Calculated properties

monoclinic PdZnInGa [Cm, no. 8] was studied in r2SCAN meta-GGA, where its electric field gradient (EFG) Vzz at palladium nuclei equals -3.97 ×10²¹ V/m², its asymmetry parameter of the electric field gradient at Pd equals 0.71, its magnitude of the Pd quadrupole coupling constant equals 63.3 MHz, its highest ν_NQR(Pd) equals 17.6 MHz, its electric field gradient (EFG) Vzz at zinc nuclei equals -4.60 ×10²¹ V/m² and its asymmetry parameter of the electric field gradient at Zn equals 0.32.